Computed values

Compound & Symmetry & Method & Remark & Result \\
\hline
ordered GaAs₀.₂₅P₀.₂₅Sb₀.₅ & I4̄, no. 82 & LDA & - & harmonic mean of the directional hole effective masses 0.089 m_0; arithmetic mean of the Voigt and Reuss shear moduli 41.78 GPa; VRH-averaged elastic modulus E 103.8 GPa; ω_max(Γ) of the simulation cell 349.9 cm-1; mixing energy relative to Ga₂AsSb and Ga₂PSb in the I4̄2d structure 1.191 meV/atom; ν_VRH 0.243 \\
AuCuK₂Se₂ & C2/m, no. 12 & LDA & - & harmonic mean of the directional hole effective masses 0.346 m_0 \\
Br₆Ca₂Pb & P3̄1m, no. 162 & SG4 & - & harmonic mean of the directional hole effective masses 0.692 m_0 \\
BiCaI₆K & P312, no. 149 & r²SCAN & doubtful & harmonic mean of the directional hole effective masses 2.253 m_0 \\